First-principles data

trigonal BaTiIrO₆ (space group P312, #149), at 600 K | r²SCAN | phonon frequency below which 50% of the heat is carried 46 cm^-1 | phonon frequency below which 90% of the heat is carried 143 cm^-1
Ho2MgSe4 (space group Fd-3m), at 600 K | r2SCAN+rVV10 | phonon frequency below which 50% of the heat is carried 28 cm^-1 | phonon frequency below which 90% of the heat is carried 77 cm^-1